Calculated properties

Q: What does r2SCAN+rVV10 give for orthorhombic TiV2Mo in Immm?
A: The calculated VBM–CBM gap is 0.0 eV.

Q: What does HSE06 hybrid DFT give for orthorhombic SrAgAl2Si(0 1 0) surface in Imm2 (10.9 Å film)?
A: The calculated VBM–CBM gap is 0.0 eV.

Q: What does r2SCAN meta-GGA give for trigonal BaIrSiO6 in P312 (+2% uniaxial strain along [11-20], other dimensions held)?
A: The calculated VBM–CBM gap is 0.0 eV.

Task: estimate the HSE06 hybrid DFT result for tetragonal Gd3Se2F4 in I4/mmm (on the lattice of Gd3S2F4).
Answer: calculated VBM–CBM gap 0.0 eV